| Crystal | Case | Theory | Remark | Result |
|---|---|---|---|---|
| amorphous ZrO2 | Te on Zr's site, mean over sites | HSE06 | this method missed its lab check; a learned potential made the glass | vertical charge transition level above the VBM, charge +2 to +1 4.44 eV; E_c − E_vert(+2→+1) 0.77 eV; vertical charge transition level above the VBM, charge +1 to +2 0.91 eV; E_c − E_vert(+1→+2) 4.30 eV; vertical charge transition level above the VBM, charge +1 to 0 3.04 eV; E_c − E_vert(+1→0) 2.17 eV |
| non-crystalline O-Ti (33.3 at.% Ti, balance O) | Ir at the Ti position (Ir_Ti), site-to-site average | HSE06 | this method missed its lab check; a learned potential made the glass | vertical charge transition level above the VBM, charge +1 to 0 2.97 eV; E_c − E_vert(+1→0) 1.27 eV; vertical charge transition level above the VBM, charge 0 to +1 0.98 eV; E_c − E_vert(0→+1) 3.26 eV; vertical charge transition level above the VBM, charge 0 to -1 3.17 eV; E_c − E_vert(0→-1) 1.07 eV |
| non-crystalline O-Al-Hf (25 at.% Al and 12.5 at.% Hf, balance O) | Ag interstitial (Ag_i), site-to-site average | HSE06 | this method missed its lab check; a learned potential made the glass | vertical charge transition level above the VBM, charge +3 to +2 1.89 eV; E_c − E_vert(+3→+2) 3.89 eV; vertical charge transition level above the VBM, charge +2 to +1 2.47 eV; E_c − E_vert(+2→+1) 3.26 eV; vertical charge transition level above the VBM, charge 0 to +1 3.20 eV; E_c − E_vert(0→+1) 2.54 eV |
| non-crystalline O-Ge (33.3 at.% Ge, balance O) | Sb at the Ge position (Sb_Ge), site-to-site average | HSE06 | this method missed its lab check; a learned potential made the glass | vertical charge transition level above the VBM, charge +1 to 0 4.77 eV; E_c − E_vert(+1→0) 0.46 eV; vertical charge transition level above the VBM, charge 0 to +1 1.31 eV; E_c − E_vert(0→+1) 3.92 eV; vertical charge transition level above the VBM, charge 0 to -1 4.86 eV; E_c − E_vert(0→-1) 0.36 eV |
| non-crystalline Si-N-O (40 at.% N and 20 at.% O, balance Si) | Sb at the Si position (Sb_Si), site-to-site average | HSE06 | this method missed its lab check in oxides; a learned potential made the glass | vertical charge transition level above the VBM, charge -1 to 0 0.71 eV; E_c − E_vert(-1→0) 3.96 eV |